Calculated properties

r2SCAN meta-GGA run on AlAu₆Zr [C2/m] finished: reflectance (450 nm) = 56 %, reflectance (550 nm) = 57 %, reflectance (633 nm) = 62 %, reflectance (650 nm) = 63 %
r2SCAN meta-GGA run on Mg2In [Immm] finished: reflectance (450 nm) = 87 %, reflectance (550 nm) = 86 %, reflectance (633 nm) = 84 %, reflectance (650 nm) = 84 %
r2SCAN meta-GGA run on Cu4AgSb [F-43m] finished: reflectance (450 nm) = 53 %, reflectance (550 nm) = 67 %, reflectance (633 nm) = 73 %, reflectance (650 nm) = 75 %
r2SCAN meta-GGA run on Au₆GaPd₂ [P-1] finished: reflectance (450 nm) = 47 %, reflectance (550 nm) = 54 %, reflectance (633 nm) = 61 %, reflectance (650 nm) = 62 %
r2SCAN meta-GGA run on B₂NiV [Pnma] finished: reflectance (450 nm) = 47 %, reflectance (550 nm) = 52 %, reflectance (633 nm) = 52 %, reflectance (650 nm) = 54 %
r2SCAN meta-GGA run on Sc4RhPd2Zn [R-3m] finished: reflectance (450 nm) = 29 %, reflectance (550 nm) = 41 %, reflectance (633 nm) = 50 %, reflectance (650 nm) = 53 %
r2SCAN meta-GGA run on Mo₆Nb₅Sc [Immm] finished: reflectance (450 nm) = 54 %, reflectance (550 nm) = 54 %, reflectance (633 nm) = 57 %, reflectance (650 nm) = 58 %
r2SCAN meta-GGA run on HfPd₉Sn₂ [P4/mmm] finished: reflectance (450 nm) = 60 %, reflectance (550 nm) = 62 %, reflectance (633 nm) = 60 %, reflectance (650 nm) = 61 %
r2SCAN meta-GGA run on Ir₃Sr [R-3m] finished: reflectance (450 nm) = 59 %, reflectance (550 nm) = 64 %, reflectance (633 nm) = 65 %, reflectance (650 nm) = 66 %
r2SCAN meta-GGA run on Zr2CdIn [Cmmm] finished: reflectance (450 nm) = 44 %, reflectance (550 nm) = 45 %, reflectance (633 nm) = 45 %, reflectance (650 nm) = 45 %
r2SCAN meta-GGA run on Ca₃Ni₄Si₄ [Immm] finished: reflectance (450 nm) = 51 %, reflectance (550 nm) = 55 %, reflectance (633 nm) = 58 %, reflectance (650 nm) = 59 %
r2SCAN meta-GGA run on Y5MgAg4 [P4/mmm] finished: reflectance (450 nm) = 41 %, reflectance (550 nm) = 46 %, reflectance (633 nm) = 51 %, reflectance (650 nm) = 52 %
r2SCAN meta-GGA run on Al₂Ca₂InPt₅ [P4/mbm] finished: reflectance (450 nm) = 59 %, reflectance (550 nm) = 66 %, reflectance (633 nm) = 69 %, reflectance (650 nm) = 70 %
r2SCAN meta-GGA run on La2AgAl4Si3 [P-4m2] finished: reflectance (450 nm) = 55 %, reflectance (550 nm) = 58 %, reflectance (633 nm) = 61 %, reflectance (650 nm) = 62 %
r2SCAN meta-GGA run on Sr2Au4GaSi3 [P-4m2] finished: reflectance (450 nm) = 50 %, reflectance (550 nm) = 54 %, reflectance (633 nm) = 54 %, reflectance (650 nm) = 57 %
r2SCAN meta-GGA run on AlMg₂PdPt₂Zr₃ [Amm2] finished: reflectance (450 nm) = 51 %, reflectance (550 nm) = 59 %, reflectance (633 nm) = 62 %, reflectance (650 nm) = 62 %
r2SCAN meta-GGA run on CaFe₂P₂ [I4/mmm] finished: reflectance (450 nm) = 43 %, reflectance (550 nm) = 54 %, reflectance (633 nm) = 53 %, reflectance (650 nm) = 53 %
r2SCAN meta-GGA run on CuPd₈Te₂ [Immm] finished: reflectance (450 nm) = 54 %, reflectance (550 nm) = 60 %, reflectance (633 nm) = 62 %, reflectance (650 nm) = 63 %
r²SCAN+rVV10 run on Bi₃LaPd₃ [P6₃/m] finished: reflectance (450 nm) = 46 %, reflectance (550 nm) = 46 %, reflectance (633 nm) = 53 %, reflectance (650 nm) = 53 %
r2SCAN meta-GGA run on Ca₃Ge₄Ni₂ [C2/m] finished: reflectance (450 nm) = 40 %, reflectance (550 nm) = 44 %, reflectance (633 nm) = 47 %, reflectance (650 nm) = 48 %
r2SCAN meta-GGA run on Fe₂Pt [Immm] finished: reflectance (450 nm) = 56 %, reflectance (550 nm) = 59 %, reflectance (633 nm) = 61 %, reflectance (650 nm) = 61 %
r2SCAN meta-GGA run on AlMnNiPd [I-4m2] finished: reflectance (450 nm) = 43 %, reflectance (550 nm) = 48 %, reflectance (633 nm) = 52 %, reflectance (650 nm) = 53 %
r2SCAN meta-GGA run on Cu₂Mg₃Rh [P-3m1] finished: reflectance (450 nm) = 64 %, reflectance (550 nm) = 65 %, reflectance (633 nm) = 58 %, reflectance (650 nm) = 60 %
r2SCAN meta-GGA run on AlC₄Ti₃ [Pm-3m] finished: reflectance (450 nm) = 48 %, reflectance (550 nm) = 46 %, reflectance (633 nm) = 49 %, reflectance (650 nm) = 49 %